Formula & Symmetry & Functional & Result \\
\hline
bismuth manganese oxide Bi$_{3}$Mn$_{2}$O$_{7}$ & Cm, No. 8 & r2SCAN+U & density-of-states mass of conduction electrons 1.5 m_e; conduction band effective density of states N$_{c}$ at 300 K 4.8e+19 per cm³; energy offset of the next same-spin conduction band 0.60 eV; hole eff. mass 1.7 m_e; valence band DOS mass 3.8 m_e; effective valence band density of states (300 K) 1.8e+20 per cm³ \\
AlGaN$_{2}$ (010) [wurtzite (10-10)] with a SrO$_{2}$ (001) overlayer & - & r2SCAN+rVV10 with HSE06 band edges & valence-band edge of SrO$_{2}$ above that of AlGaN$_{2}$ -0.85 eV; conduction-band edge of SrO$_{2}$ above that of AlGaN$_{2}$ -0.53 eV \\